First-principles data

## ScPdPtGa in F-43m
DFT-r2SCAN results
remark: metallic, and in good metals electrons carry most of the heat
Pugh's ductility index (B/G): 5.74
longitudinal sound velocity: 4.20 km s⁻¹
shear-wave speed c_s: 1.58 km s⁻¹
average sound velocity: 1.79 km s⁻¹
θ_Debye: 212 K
minimum phonon thermal conductivity: 0.65 W/mK